DFT results

Pb4CdS5 (space group I4) was studied in LAK, where its E_form equals -0.79 eV/atom.
Within revTPSS, Ti2Pt2SnSi (space group R3m) is found to have a calculated minimum direct energy gap of 1.152 eV.
Within r2SCAN, Ti10PtSb5 (space group I422) is found to have a Fermi-level DOS including spin-orbit effects of 0.63 per eV per atom.
Within r²SCAN+rVV10, ZrSbSe4 (space group C2/m) is found to have an exfoliation energy of 17.3 meV Å⁻², an exfoliation energy E_exf of 74 meV/atom, an exfoliation energy from a more stable stacking of 17.7 meV Å⁻², a single-layer electronic density of states at the Fermi energy of 0.37 per eV per atom and a work function W of the 2D sheet of 5.79 eV.
Cs4AcY3Te8 (space group C2/m) was studied in r2SCAN, where its density equals 5.119 g cm⁻³, its mean nearest-neighbour (NN) spacing equals 3.318 Å, its a-axis length equals 36.60 Å, its cell parameter along the b axis equals 4.630 Å, its lattice parameter c equals 8.028 Å and its lattice parameter β (conventional cell) equals 102.6 degrees.
Y2GaSn5 (space group P4/mmm) (element: Y) was studied in a learned potential, harmonic, on a structure that the potential relaxed and DFT didn't, where its lowest zone-center optical phonon frequency (MLIP, imaginary shown as negative) equals 51 cm-1, its ML-potential frequency of the top Gamma-point phonon excluding the LO shift equals 168 cm-1, its lowest phonon frequency at cell-doubling wavevectors from a machine-learning potential (negative if imaginary) equals 32 cm-1, its largest imaginary phonon frequency from a machine-learning potential (given as negative, 0 if none) equals 0 cm-1, its highest phonon frequency from a machine-learned interatomic potential equals 174 cm-1 and its average phonon frequency from a machine-learning interatomic potential equals 97 cm-1.
Within HISS, Mn7Pd9 (space group I4/mmm) is found to have a mean density of states in a window of roughly ±0.4 eV centred on E_F of 0.176 states/eV per atom, a spin polarization near the Fermi level of 11.88 % and a maximum local spin moment of 4.623 μB.
Within HSE06, C5H8N4O4 (space group Cc) is found to have a calculated E_gap of 4.92 eV.
κ-alumina was studied in r2SCAN, where its Fröhlich α (electrons) equals 1.92, its electron polaron stabilization energy equals 177 meV, its effective mass of the electron polaron equals 0.57 m_e and its average LO phonon energy equals 90 meV.
FeRhPd2 (space group P4mm) was studied in r2SCAN, where its elastic shear modulus equals 59.5 GPa, its tensile modulus equals 161 GPa, its Poisson's ratio equals 0.36, its density equals 10.8 g cm⁻³, its hydrostatic bulk modulus equals 185 GPa and its universal anisotropy equals 2.1.
Within r2SCAN, AuGeS (space group Pmn21) (T = 300 K) is found to have a Λ_median of heat-carrying phonons of 19 nm, a median v_g (heat carriers) of 1.6 km s⁻¹ and a median phonon lifetime (heat-carrying modes) of 11 ps.
La4AuAsS2 (space group P2/m) was studied in r²SCAN+rVV10, where its elastic shear modulus equals 31.1 GPa, its tensile modulus equals 81.9 GPa, its Poisson's ratio equals 0.32, its density equals 6.75 g cm⁻³, its hydrostatic bulk modulus equals 75.4 GPa and its universal anisotropy equals 1.1.